{"compound": "sodium lanthanum zirconium oxide NaLaZr2O6", "space_group": "Imm2, orthorhombic", "system": "neutral Na on the La site, 40-atom cell, chemical potentials of the pure elements", "method": "PBE", "remark": "doubtful: it includes the strain energy of another functional's geometry", "E_f [eV]": 7.8}
{"compound": "palladium nickel silicide PdNiSi2", "space_group": "P2_1/m, monoclinic", "system": "neutral Pd-site vacancy, 32-atom cell, chemical potentials of the pure elements", "method": "PET-OMat-S (machine-learned potential)", "E_f [eV]": 2.1}